Simulation summary

## Ca2PdF6 [Cmce], at 600 K
DFT (r2SCAN) results
lattice component of thermal conductivity (κl): 2.2 W/(m K)
isotopically pure lattice thermal conductivity: 2.2 W/(m K)
phonon thermal conductivity κph in grains of size 100 nm: 1.9 W/(m K)
thermal diffusivity of the lattice: 0.73 mm²/s
volumetric heat capacity at constant volume: 2.96 MJ/(m³ K)
anharmonic linewidth/frequency (heat-capacity-weighted, %): 6.7

## Eu1 K1 Na1 O5 Ta1 [P4/nmm], evaluated at temperature T = 300 K
DFT (r2SCAN) results
median mean free path Λ of thermal energy carriers: 35 nm
median group velocity of heat-carrying phonons: 2.3 km/s
κ-weighted median phonon relaxation time: 13 ps

## calcium cobalt phosphide (Ca2Co12P7) [P-6]
DFT (r2SCAN) results
unscreened Drude plasma energy: 1.40 eV
minimum Drude plasma frequency over polarization directions: 0.92 eV
ħω of the lowest plasmon: 20.51 eV
fraction of incident sunlight absorbed by an opaque specimen: 45 %
T_vis of a 10 nm film: 23 %
bandwidth of hyperbolic dispersion: 0.00 eV

## lutetium bismuth aluminum nitride (Lu3Bi3Al2N) [Fmm2]
HISS results
remark: doubtful: it relaxed to a cell whose proportions differ from the given one's by over 8%
calculated energy gap: 0.00 eV

## cesium lanthanum zinc telluride (CsLaZnTe3) [Cmcm]
ensemble Monte Carlo (on r2SCAN's valleys corrected by HSE06) results
remark: with couplings borrowed from higher states
(v_peak − vd(2E_peak))/v_peak for electrons: 22 %
peak electron drift velocity: 0.64 10⁷ cm/s
electric field to reach 90% of the maximum electron drift velocity: 81 kV/cm
longitudinal electron mobility (∥ E, Monte Carlo): 75 cm2/V·s
threshold field Eth for peak electron velocity: 110 kV/cm
average energy per electron in an electric field of 100 kV/cm: 0.181 eV

## lanthanum zinc selenide (La2ZnSe4) [P21/m]
r2SCAN+rVV10 results
electron eff. mass (3° off the (100) normal): 0.35 m₀
electron effective mass me* at 3° from c: 0.41 m₀
electron mass parallel to the b-axis: 0.48 m₀

## film of tetragonal NiF2(100) on B1 CdO(100)
r2SCAN+rVV10 with HSE06 band edges results
ΔEv (NiF2 relative to CdO): -1.90 eV
ΔEc (NiF2 relative to CdO): 3.21 eV

## ScPS4 (scandium thiophosphate) [P-1], sheet, 1L
DFT (LDA) results
electron effective mass m*: 1.24 m₀